Al2SbP (P-4m2, #115), at T = 300 K; r²SCAN+rVV10; upper cut-off frequency enclosing 50% of the integrated spectral thermal conductivity κ(ω) for 100 nm grains: 85 cm^-1; upper cut-off frequency enclosing 90% of the integrated spectral thermal conductivity κ(ω) for 100 nm grains: 193 cm^-1
Sm2(CN2)3 (C2/m), at 600 K; r²SCAN; upper cut-off frequency enclosing 50% of the integrated spectral thermal conductivity κ(ω) for 100 nm grains: 76 cm^-1
ordered inverse spinel SnMg2O4 (P4122, #91), at T = 600 K; r²SCAN; upper cut-off frequency enclosing 50% of the integrated spectral thermal conductivity κ(ω) for 100 nm grains: 79 cm^-1; upper cut-off frequency enclosing 90% of the integrated spectral thermal conductivity κ(ω) for 100 nm grains: 212 cm^-1
BaGeN2 (Cmce, #64), at T = 600 K; r²SCAN; upper cut-off frequency enclosing 50% of the integrated spectral thermal conductivity κ(ω) for 100 nm grains: 70 cm^-1; upper cut-off frequency enclosing 90% of the integrated spectral thermal conductivity κ(ω) for 100 nm grains: 631 cm^-1
YAlCO (P63mc), at 300 K; r²SCAN; upper cut-off frequency enclosing 50% of the integrated spectral thermal conductivity κ(ω) for 100 nm grains: 135 cm^-1; upper cut-off frequency enclosing 90% of the integrated spectral thermal conductivity κ(ω) for 100 nm grains: 298 cm^-1
MoCl3 (P-31c, #163), at T = 300 K; r²SCAN+U+rVV10; upper cut-off frequency enclosing 50% of the integrated spectral thermal conductivity κ(ω) for 100 nm grains: 53 cm^-1; upper cut-off frequency enclosing 90% of the integrated spectral thermal conductivity κ(ω) for 100 nm grains: 108 cm^-1
CuTeSeCl (P21/c, #14), at T = 300 K; r²SCAN+rVV10; upper cut-off frequency enclosing 50% of the integrated spectral thermal conductivity κ(ω) for 100 nm grains: 29 cm^-1; upper cut-off frequency enclosing 90% of the integrated spectral thermal conductivity κ(ω) for 100 nm grains: 68 cm^-1
SnHf3O8 (P2, #3), at T = 600 K; r²SCAN; upper cut-off frequency enclosing 50% of the integrated spectral thermal conductivity κ(ω) for 100 nm grains: 80 cm^-1; upper cut-off frequency enclosing 90% of the integrated spectral thermal conductivity κ(ω) for 100 nm grains: 301 cm^-1